Computed values

compound, space group, case, theory, remark, charge-state transition level (0/-) referenced to the VBM [eV], charge-state transition level (0/-) under the CBM [eV]
In7GaO12, C2/c, Mg on Ga's site, DD-RSH-CAM, further charges may be stable, 1.65, 2.10
Sr4As2O, I4/mmm, interstitial As, r2SCAN+rVV10 with HSE06 band edges, -, 0.57, 1.26